DFT results

formula, space group, method, result
Bi3Ti4Sb, #146, PBEsol, cell volume V (hexagonal axes) 491.4 Å³; number of atoms in the cell 24; volume per atom 20.48 Å³
SnNiLa2O6, #14, PBE, cell volume V (20 atoms) 265.5 Å³
NbAg2RbBr8, #2, r2SCAN+rVV10, cell volume V (12 atoms) 378.5 Å³; volume per atom 31.54 Å³
Ti2CaN3, #164, r²SCAN, cell volume V 129.1 Å³; number of atoms in the cell 12